Computed values

When Se on Mo's site in MoSeS (space group P-6m2) (site 1a at 0 0 0, in the growth that favours it most) is calculated with r2SCAN+rVV10 with HSE06 band edges (remark: further charges may be stable), the ΔH<sub>f</sub> (E<sub>F</sub> = E<sub>VBM</sub> + E<sub>g</sub>/2) is 3.67 eV.